DFT results

## Er5Ge3N (P6_3/mcm)
r²SCAN+rVV10 results
remark: 4f moments left out
net moment: 0.00 μB/atom

## Ca2Cu2SbP (P-6m2)
r²SCAN results
field gradient Vzz (Ca): -0.19 ×10²¹ V/m²
field gradient's asymmetry (Ca): 0.00
quadrupole coupling size (Ca): 0.188 MHz
highest NQR line (Ca): 0.040 MHz
field gradient Vzz (Sb): 4.44 ×10²¹ V/m²
field gradient's asymmetry (Sb): 0.00

## BaGa2Sb2O7 (R32)
HSE results
net moment: 0.00 μB/atom

## InSiS3 (P-31m), (0001) facet
r²SCAN+rVV10 results
surface energy: 0.13 J/m2

## a-Al3NO3, substitutional lanthanum on the aluminum site (LaAl), mean of the individual site values
HSE results
remark: this method missed its lab check in oxides; a learned potential made the glass; only 3 of 6 sites gave a value
vertical level above valence band (charge +1 to 0): 2.25 eV
vertical level below conduction band (charge +1 to 0): 2.35 eV

## MgSiP2 (Pna2_1), T = 300 K
r²SCAN results
lattice thermal conductivity within one 100 nm grain (a): 8.5 W/(m K)
lattice thermal conductivity within one 100 nm grain (b): 9.6 W/(m K)
lattice thermal conductivity within one 100 nm grain (c): 8.7 W/(m K)

## ScGa(BO3)2 (R-3)
r²SCAN results
electronic permittivity: 3.57
ionic permittivity: 8.11
refractive index: 1.89
birefringence: 0.083
reflectance below the gap: 0.095
electronic polarisability: 10.2 Å³ per formula unit

## lithium calcium bismuth fluoride (LiCaBiF6) (P-31c)
r²SCAN+SOC results
valence spin splitting: 0.00 meV
valence spin splitting coefficient α: 0.00 eV Å
conduction spin splitting: 0.00 meV
conduction spin splitting coefficient α: 0.00 eV Å

## BaAg2SnSe3S (P1), electron transport
r²SCAN+SOC results
remark: The undoped crystal's own electrons and holes change the coefficient by 10 μV/K or more up to 10¹⁸ per cm³ at 600 K and up to 10¹⁹ at 900 K, and the second set's often at heavier doping and lower temperature too. Those values hang on the gap, and on giving electrons and holes the same relaxation time. r2SCAN usually makes a gap too narrow. HSE06 gives these bands a gap of 0.98 eV
highest power factor over relaxation time (with a coefficient of at least 100 microvolt per K, 300 K): 2.3 ×10¹⁰ W/(m K² s)
highest power factor over relaxation time (with a coefficient of at least 100 microvolt per K, 600 K): 7.3 ×10¹⁰ W/(m K² s)

## barium plutonium americium oxide (Ba2PuAmO6) (Fm-3m)
r²SCAN results
energy above hull: 42 meV/atom
cohesive energy: 5.83 eV/atom
density: 8.40 g/cm³
formation energy with spin-orbit coupling: -3.227 eV/atom

## orthorhombic CsO(011) on top of tetragonal SnO2(100)
r²SCAN+rVV10 results
work of separation: 0.635 J/m²
shortest distance across: 2.93 Å
interface dipole: -3.93 eV

## scandium ruthenium rhodium silicide (ScRuRhSi2) (I-4m2)
r²SCAN results
wavelength (dip in reflectance): 670 nm
reflectance (dip in reflectance): 50 %

## CrOF3 (P4_1)
r²SCAN+U results
gap slope with pressure: -4.8 meV/GPa
calculated gap slope with log volume: 0.18 eV
calculated least direct gap slope with log volume: 0.48 eV
log moment slope with log volume: -0.15
hydrostatic bulk modulus: 36.7 GPa

## Te3Se (P4/mmm)
r²SCAN+rVV10 results
field gradient Vzz (Se): -0.68 ×10²¹ V/m²
field gradient's asymmetry (Se): 0.00

## bromoform (CHBr3) (P6_3), pressure: 4 GPa
PBE0 results
calculated band gap: 5.46 eV

## Mn-Zn compound MnZn5 (Cm)
r²SCAN results
resistivity times mean free path along worst axis: 20.5 ×10⁻¹⁶ Ω m²

## lanthanum palladium platinum antimonide (La2PdPt3Sb4) (P-4m2)
r²SCAN results
mean Bader basin volume (La): 23.1 Å³
mean Bader basin volume (Pd): 20.6 Å³
mean Bader basin volume (Pt): 24.7 Å³
mean Bader basin volume (Sb): 22.3 Å³

## AgS3Br (P-1)
r²SCAN+rVV10 results
hole mass (at 5° from [1−10]): 1.1 m_e
hole mass (at 5° from [110]): 1.2 m_e
hole mass (at 2° from the normal to the ab plane): 19 m_e

## MgGeF6 (P-31c)
GGA-PBEsol results
remark: doubtful: two programs disagree under PBEsol
calculated smallest direct gap: 5.710 eV

## potassium gold antimonide (K3Au3Sb2) (R-3m)
r²SCAN and r²SCAN+rVV10 results
static permittivity: 15.4

## Ba-Sr-Pd compound BaSr2Pd2 (Cmc2_1)
r²SCAN+rVV10 results
mean Bader basin volume (Ba): 36.4 Å³
mean Bader basin volume (Sr): 31.7 Å³
mean Bader basin volume (Pd): 34.4 Å³

## Hf-Nb compound HfNb2 (Cmmm), in the unit cell of TaNb2
r²SCAN results
lowest optical phonon at the zone centre (negative if imaginary): 80.30 cm⁻¹

## iron nickel germanide (FeNi2Ge2) (Cm), double counting: fixed, bands: r2scan, kelvin: 600
r²SCAN+DMFT at 600 K with a fixed double counting results
magnetic ions' share of the states at the poorer edge of the gap by DMFT, taken as 0 if there is no gap or a wide band sets it: 0.00 %

## dolomite CaMg(CO3)2 (R-3), Mg vacancy
r²SCAN with HSE06 band edges results
remark: further charges may be stable
transition level above valence band (-1/-2): 2.63 eV
transition level below conduction band (-1/-2): 4.58 eV